Computed values

Formula	Symmetry	Method	ρ [g/cm^3]	Decomposition energy ΔEd (compound minus competing phases) [meV per atom]	E_coh [eV per atom]
Cs2NaMoBr6	Fm-3m	r2SCAN+rVV10	4.42	8	3.30